Computed values

| compound | space group | case | method | remark | result | expt. |
|---|---|---|---|---|---|---|
| La6HfO12 | R-3, no. 148 | - | r²SCAN | - | net spin moment (with spin-orbit coupling) 1.98 μB per formula unit | - |
| CrMn2Ni | P4/mmm, no. 123 | (110) facet, film thickness 8.2 Å | optB88-vdW | doubtful | work function 4.71 eV | - |
| LaAl | Cmcm, no. 63 | - | GGA-PBEsol | - | formation energy -0.40 eV/atom | - |
| HfO2 | Pca21 | -0.75% uniaxial strain along [001] | HSE06+BSE | - | binding energy of the lowest direct exciton 0.586 eV; energy of the lowest bright exciton 5.781 eV; refractive index at 589 nm with excitons 2.246 | unstrained HfO2 (phase not stated): refractive index = 2.122 (at 589 nm) |
| La2ZnTi2O8 | P-4m2, no. 115 | - | HSE | - | theoretical least direct gap 4.15 eV; theoretical band gap with spin-orbit coupling 3.94 eV | - |
| CsRbTe2 | Pmc21 | +1% biaxial strain in the (001) plane | HSE | - | theoretical band gap 1.80 eV | - |
| AgCuF6 | R-3, no. 148 | - | r²SCAN | - | elastic constant (C15) -9.3 GPa | - |
| InSe3 | P1 | - | r²SCAN+rVV10 | - | bulk modulus 22 GPa | - |
| In2Se3-oct on GaS | - | - | HSE06 with r²SCAN's spin-orbit shift | - | theoretical lower sheet's gap 3.30 eV; theoretical upper sheet's gap 1.50 eV | - |
| TiGeSi | Fdd2, no. 43 | (001) facet, terminated by Si over Ti and, on the other side, terminated by Ge over Ti | r²SCAN | - | mean surface energy 1.60 J/m²; mean tensile surface stress averaged over directions 0.7 N/m | - |
| LuVO4 | Cmcm, no. 63 | - | GGA-PBEsol | - | lowest optical phonon at the zone centre (negative if imaginary) 67.14 cm⁻¹; mean electronic relative permittivity 4.070; long-wavelength refractive index (mean over directions) 2.017 | - |
| Ba2TeF2 | I4/mmm, no. 139 | - | r²SCAN+rVV10 | - | electron density of states mass 0.72 m_e; effective density of conduction states at 300 K 1.5e+19 per cm³; distance to the next conduction band 0.32 eV; hole mass 0.87 m_e; hole density of states mass 11 m_e; effective density of valence states at 300 K 8.6e+20 per cm³ | - |
| EuYbHg2Bi4 | I4mm | - | r²SCAN+rVV10 | - | electrons per atom (filled shells, Hg 5d) 9.9; band centre from the Fermi level (filled shells, Hg 5d) -7.63 eV; electrons per atom (filled shells, Bi 6s) 1.8; band centre from the Fermi level (filled shells, Bi 6s) -10.99 eV; electrons per atom (filled shells, Bi 6p) 3.3; band centre from the Fermi level (filled shells, Bi 6p) -2.74 eV | - |
| LuCu3S3 | R-3, no. 148 | - | r²SCAN | - | electrons per atom (filled shells, Lu 5d) 2.1; electrons per atom (filled shells, Lu 4f) 14; band centre from the valence band top (filled shells, Lu 4f) -5.23 eV; electrons per atom (filled shells, Cu 3d) 9.8; band centre from the valence band top (filled shells, Cu 3d) -2.36 eV; electrons per atom (filled shells, S 3p) 4.9 | - |
| ScAgSn | P-62m | - | r²SCAN | - | field gradient Vzz (Sc) 1.48 ×10²¹ V/m²; field gradient's asymmetry (Sc) 0.77; quadrupole coupling size (Sc) 7.89 MHz; highest NQR line (Sc) 1.58 MHz; field gradient Vzz (Ag) -0.51 ×10²¹ V/m²; field gradient's asymmetry (Ag) 0.52 | - |
| Li4Ni3SnO8 | C2/m, no. 12 | - | r²SCAN+U | - | effective density of valence states at 300 K 4.2e+19 per cm³; distance to the next valence band of its spin 0.00 eV; distance to the valence top of the other spin 0.88 eV | - |
| CuSnBi | I4mm | - | BEEF-vdW | - | volume 24.7 Å³/atom | - |
| CuNiF4 | P21/c, no. 14 | (100) facet, terminated by F over Cu and, on the other side, terminated by F over Ni | r²SCAN+U | - | mean surface energy 0.74 J/m²; empty surface states below conduction bottom 0.74 eV; mean tensile surface stress averaged over directions 2.3 N/m | - |
| Sc5Ni2Si | I4/mcm, no. 140 | - | r²SCAN | - | interband ε2 (3 eV) 14; interband ε2 (5 eV) 6.8 | - |
| NbW2MoS8 | Pmm2, no. 25 | - | r²SCAN+rVV10 | - | plasma frequency 1.65 eV; rms Fermi velocity 3.06 ×10⁵ m/s; resistivity times mean free path 55.9 ×10⁻¹⁶ Ω m²; lowest plasma frequency 0.83 eV; highest plasma frequency 2.21 eV; resistivity times mean free path along best axis 30.7 ×10⁻¹⁶ Ω m² | - |
| Mg2Ir3Ga2 | R-3m, no. 166 | recoil-free γ-ray resonance absorption by iridium-193 | r²SCAN | - | mean isomer shift against Ir metal -0.31 mm/s | - |
| Si3Ge7 | R3m, no. 160 | (0001) biaxial strain, ε∥ = +2%, ε⊥ = 0 | GGA-PBEsol | - | lowest optical phonon at the zone centre (negative if imaginary) 47.91 cm⁻¹ | - |
| beta-KBiS2 | - | - | r²SCAN + spin-orbit coupling | The undoped crystal's own electrons and holes change the coefficient by 10 μV/K or more up to 10¹⁸ per cm³ at 900 K, and the second set's often at heavier doping and lower temperature too. Those values hang on the gap, and on giving electrons and holes the same relaxation time. r2SCAN usually makes a gap too narrow. HSE06 gives these bands a gap of 1.54 eV | undoped conductivity over relaxation time (900 K) 0.012 ×10¹⁸ per Ω m s | - |
| Hf2NiCu3In2 | P3m1, no. 156 | - | r²SCAN | - | unscreened plasma energy of free electrons 3.31 eV; least unscreened plasma energy over polarisations 2.39 eV; lowest plasmon 13.60 eV; sunlight absorbed by an opaque piece 49 %; daylight through a 10 nm film 21 %; width of hyperbolic range 0.00 eV | - |